DFT results

When Ge4NiPd5 (No. 6) (-1.5% [100] uniaxial strain) is calculated with PBEsol, the electronic DOS in a window of about ±0.2 eV centered on the Fermi energy is 0.202 states/eV per atom, the energy relative to the unstrained structure is 0.735 meV per atom and the uniaxial tensile stress (negative in compression) is -0.972 GPa. We ran OFR2 on Co2Pt7 (No. 162) and found that its electronic DOS in a window of about ±0.2 eV centered on the Fermi energy is 0.988 states/eV per atom, its DOS spin polarization near E_F is -28.25 % and its largest local magnetic moment (spin contribution) is 2.077 μB. We ran SCAN+rVV10 on FeGeMn (No. 59) and found that its electronic DOS in a window of about ±0.2 eV centered on the Fermi energy is 0.393 states/eV per atom, its DOS spin polarization near E_F is -31.82 % and its largest local magnetic moment (spin contribution) is 3.121 μB. When CrZr6 (No. 148) is calculated with GAM, the electronic DOS in a window of about ±0.2 eV centered on the Fermi energy is 1.385 states/eV per atom. When IrNi5 (No. 189) is calculated with HSEsol, the electronic DOS in a window of about ±0.2 eV centered on the Fermi energy is 0.389 states/eV per atom, the DOS spin polarization near E_F is -42.05 % and the largest local magnetic moment (spin contribution) is 0.946 μB. We ran r2SCAN on IrPtRhTi (No. 47) (+1.5% [100] uniaxial strain) and found that its electronic DOS in a window of about ±0.2 eV centered on the Fermi energy is 0.471 states/eV per atom, its Fermi velocity averaged over the Fermi surface is 5.407 10⁵ m/s, its energy relative to the unstrained structure is 3.172 meV per atom and its uniaxial tensile stress (negative in compression) is 4.675 GPa. We ran OFR2 on Ag4Ni5 (No. 139) and found that its electronic DOS in a window of about ±0.2 eV centered on the Fermi energy is 1.125 states/eV per atom, its DOS spin polarization near E_F is -67.42 % and its largest local magnetic moment (spin contribution) is 0.525 μB. We ran BEEF-vdW on the (110) surface of CaSc4Ni5 (P4/mmm) (9.0 Å film) and found that its electronic DOS in a window of about ±0.2 eV centered on the Fermi energy is 0.683 states/eV per atom.